DFT results

rhombohedral Mg<sub>2</sub>GaVO<sub>6</sub> (R3)
functional: r2SCAN meta-GGA
electron band mass: 2.60 m0

BaCrO3 (C2221)
functional: r2SCAN+U
electron band mass: 39.00 m0

monoclinic C<sub>10</sub>H<sub>16</sub>Cl<sub>6</sub> (C2/c)
functional: r2SCAN+rVV10
electron band mass: 2.70 m0

triclinic C<sub>17</sub>H<sub>13</sub>BrN<sub>4</sub>O<sub>2</sub> (P-1)
functional: r2SCAN+rVV10
electron band mass: 4.80 m0

trigonal K<sub>3</sub>NaP<sub>2</sub>O<sub>6</sub>F<sub>2</sub> (P-3m1)
functional: r2SCAN meta-GGA
electron band mass: 0.53 m0

triclinic Pr<sub>2</sub>MoTe<sub>4</sub>O<sub>14</sub> (P-1)
functional: r2SCAN meta-GGA
electron band mass: 2.00 m0

tetragonal Li<sub>2</sub>N<sub>3</sub>Br (P4/mbm)
functional: revTPSS
electron band mass: 0.60 m0

trigonal Ba<sub>3</sub>S<sub>2</sub>Te (P-3m1)
functional: MVS
electron band mass: 0.42 m0

K2NbVS4 (P-6m2)
functional: HSE06 hybrid DFT
remark: doubtful
electron band mass: 0.40 m0

Al2SSe2 (Cc)
functional: GLLB-SC
electron band mass: 0.28 m0

monoclinic Pr<sub>2</sub>ZnPdO<sub>6</sub> (P2<sub>1</sub>/c)
functional: r2SCAN meta-GGA
electron band mass: 1.60 m0

Ca3In2O6 (I4/mmm)
functional: r2SCAN meta-GGA
electron band mass: 0.33 m0